{"formula": "TiGe3O8", "sg": "Immm, No. 71", "xc": "SevenNet-l3i5 (machine-learned potential)", "unit cell volume (24 atoms) [Å³]": 239.9}
{"formula": "ordered Sc0.6Al0.2In0.2N", "sg": "Cm, No. 8", "xc": "DFT-r2SCAN", "unit cell volume [Å³]": 222.2, "number of atoms in the cell": 20}
{"formula": "KAlS2", "sg": "Pna21", "xc": "DFT-r2SCAN", "unit cell volume [Å³]": 406.6, "number of atoms in the cell": 16, "volume per atom [Å³]": 25.41}
{"formula": "NaH6SO6F", "sg": "R3, No. 146", "xc": "DFT-PBE", "unit cell volume (hexagonal axes) [Å³]": 387.7, "number of formula units Z": 3}
{"formula": "BaIrF6", "sg": "R-3m, No. 166", "xc": "DFT-r2SCAN", "unit cell volume (hexagonal axes) [Å³]": 352.7, "number of atoms in the cell": 24, "volume per atom [Å³]": 14.69}
{"formula": "AgS2TaO7", "sg": "Cmcm, No. 63", "xc": "HSE06+D3", "unit cell volume [Å³]": 626.2, "number of formula units Z": 4}
{"formula": "LiCdAuSn", "sg": "F-43m", "xc": "PET-OMat-S (machine-learned potential)", "unit cell volume (16 atoms) [Å³]": 318.7}
{"formula": "YGa3Br6", "sg": "R3, No. 146", "xc": "r²SCAN+rVV10", "unit cell volume (hexagonal axes, 30 atoms) [Å³]": 1000, "volume per atom [Å³]": 33.34}
{"formula": "PbHfF8", "sg": "I-4m2", "xc": "DFT-r2SCAN", "unit cell volume (Z = 2) [Å³]": 250.4}
{"formula": "InBAs2", "sg": "R3, No. 146", "xc": "DFT (LDA)", "unit cell volume (hexagonal axes) [Å³]": 779.4, "number of atoms in the cell": 36, "volume per atom [Å³]": 21.65}
{"formula": "Ba3Ta4O12", "sg": "Im-3m", "xc": "DFT-r2SCAN", "unit cell volume [Å³]": 529.3, "number of atoms in the cell": 38, "volume per atom [Å³]": 13.93}
{"formula": "WMoTe4", "sg": "P-3m1, No. 164", "xc": "r²SCAN+D4", "unit cell volume [Å³]": 310.8, "number of formula units Z": 2}
{"formula": "tetragonal scheelite BiVO4", "sg": "I41/a", "xc": "r²SCAN+rVV10", "unit cell volume [Å³]": 301.7, "number of atoms in the cell": 24, "volume per atom [Å³]": 12.57}
{"formula": "Li2GdIn", "sg": "Fm-3m, No. 225", "xc": "SCAN", "unit cell volume (Z = 4) [Å³]": 320.6}
{"formula": "In4GeBi4", "sg": "I4/m, No. 87", "xc": "r²SCAN+rVV10", "unit cell volume [Å³]": 500.8, "number of atoms in the cell": 18}
{"formula": "LuAg2Al", "sg": "Fm-3m, No. 225", "xc": "DFT-r2SCAN", "unit cell volume (Z = 4) [Å³]": 300.4}
{"formula": "Sc2OsZn", "sg": "P4/mmm, No. 123", "xc": "DFT-r2SCAN", "unit cell volume [Å³]": 70.32, "number of formula units Z": 1}
{"formula": "A15 Ta3Sb", "xc": "DFT (LDA)", "unit cell volume [Å³]": 141.7, "number of atoms in the cell": 8}
{"formula": "orthorhombic Cu8GeS6", "xc": "DFT-r2SCAN", "unit cell volume [Å³]": 473.4, "number of atoms in the cell": 30}
{"formula": "Al6PAs3Sb2", "sg": "P3m1, No. 156", "xc": "DFT-PBEsol", "unit cell volume (Z = 1) [Å³]": 292.7}
{"formula": "Pb2FeNbO6", "sg": "Fm-3m", "xc": "DFT-r2SCAN", "unit cell volume [Å³]": 511.6, "number of atoms in the cell": 40}
{"formula": "RaCaI4", "sg": "P2/c, No. 13", "xc": "r²SCAN+rVV10", "unit cell volume (Z = 2) [Å³]": 540.0}
{"formula": "Pt5Ag4", "sg": "I4/mmm, No. 139", "xc": "DFT-PBEsol", "unit cell volume [Å³]": 280.4, "number of atoms in the cell": 18, "volume per atom [Å³]": 15.58}
{"formula": "BaSrSn2Se4", "sg": "P2/m, No. 10", "xc": "PET-OMat-S (machine-learned potential)", "unit cell volume [Å³]": 251.7, "number of formula units Z": 1}
{"formula": "GeSi2", "sg": "P3m1", "xc": "RPBE", "unit cell volume [Å³]": 133.8, "number of atoms in the cell": 6, "volume per atom [Å³]": 22.29}
{"formula": "Bi3SbTe6", "sg": "P21/m, No. 11", "xc": "r²SCAN+rVV10", "unit cell volume [Å³]": 714.4, "number of atoms in the cell": 20}
{"formula": "Fe3Co2Mn", "sg": "P-3m1, No. 164", "xc": "MACE-MPA-0 (machine-learned potential)", "unit cell volume (6 atoms) [Å³]": 69.00}
{"formula": "SnSSe", "sg": "P-6m2, No. 187", "xc": "rVV10", "unit cell volume (Z = 2) [Å³]": 146.4}
{"formula": "Ni3Cu2Zn3", "sg": "Immm, No. 71", "xc": "DFT-r2SCAN", "unit cell volume [Å³]": 185.0, "number of atoms in the cell": 16}
{"formula": "Na2Ti4Nb4VN11", "sg": "R-3m", "xc": "DFT (LDA)", "unit cell volume (hexagonal axes, 66 atoms) [Å³]": 658.7}
{"formula": "CsMn3CuAs3", "sg": "Pmm2, No. 25", "xc": "DFT-r2SCAN", "unit cell volume [Å³]": 182.2, "number of formula units Z": 1}
{"formula": "ordered Mg2Sc3Hf0.5Zr0.5", "sg": "I4/mmm, No. 139", "xc": "DFT (LDA)", "unit cell volume [Å³]": 524.7, "number of atoms in the cell": 24}